| Compound | Symmetry | Method | Remark | Result |
|---|---|---|---|---|
| BaCuFTe | P4/nmm, no. 129 | r2SCAN+rVV10 | - | net moment 0.00 μB/formula unit |
| MoS₂Te₂V | P6̄m2, no. 187 | r2SCAN+rVV10 | another spin order may be lower | net moment 1.17 μB/formula unit |
| V₃Zn₂ | I4/mmm, no. 139 | DFT-r2SCAN | - | total magnetic moment 0.00 μB/formula unit |
| CuIn₂N₅Si₂ | P2₁, no. 4 | r2SCAN+rVV10 | - | net magnetisation 0.00 μB per formula unit |
| AgCrIr₂ | P4/mmm, no. 123 | DFT-r2SCAN | - | total spin moment 0.87 μB per formula unit |
| La2Co5NiCu4 | Cmmm | WC | another spin order may be lower | magnetic moment per formula unit 6.37 μB |
| NiO₄PRb | R3̄, no. 148 | r2SCAN+U | - | net magnetic moment 0.00 μB per formula unit |
| Ge₁₆O₄₈SnSr₁₅ | I4mm, no. 107 | r2SCANh | - | magnetic moment 0.00 μB per formula unit |
| As₂FeRbZn | P4₂/mmc, no. 131 | r2SCAN+rVV10 | - | magnetic moment 0.00 μB/formula unit |
| OsSeSn | Pmn2₁, no. 31 | r2SCAN+rVV10 | - | net magnetic moment 0.00 μB per formula unit |
| Ca₃Ga₂P₄ | C2/c, no. 15 | DFT-r2SCAN | - | total magnetic moment 0.00 μB per formula unit |
| BaGeHIn | P3m1, no. 156 | DFT-r2SCAN | - | magnetic moment per formula unit 0.00 μB |
| Mn6Te5S | R3 | r2SCAN+rVV10 | - | net moment 0.00 μB/formula unit |
| MgMoO₆Ti | P3, no. 143 | r2SCANh | - | net moment m per formula unit 0.00 μ_B |
| Al₄Li₂MgTe₈ | P4̄, no. 81 | r2SCAN+rVV10 | - | net magnetic moment 0.00 μB/formula unit |
| SrSc4Si4 | Pmmn | DFT-r2SCAN | - | net moment per formula unit 0.2 μB |
| CsKS | F4̄3m, no. 216 | r2SCAN+rVV10 | - | net magnetisation 0.00 μB per formula unit |
| Ti4MnBeSi2 | I4/mcm | DFT-r2SCAN | - | net moment m per formula unit 0.00 μ_B |
| Na5TlO4 | Pmmn | DFT-r2SCAN | - | total spin moment 0.00 μB/formula unit |
| BeMn₄N₂Zr₂ | I4mm, no. 107 | r2SCAN+rVV10 | - | total spin moment 0.29 μB per formula unit |
| CrGdN₄Nb | Amm2, no. 38 | DFT-r2SCAN | - | magnetic moment 5.09 μB/formula unit |
| F₆TaTl | Pa3̄, no. 205 | DFT-r2SCAN | - | magnetic moment per formula unit 0.00 μB |
| strontium telluride | P6₃/mmc, no. 194 | DFT-PBE | - | net moment per formula unit 0.00 μB |
| AlAu₄Ti₃ | I4/mmm, no. 139 | DFT-r2SCAN | - | magnetic moment per formula unit 2.25 μB |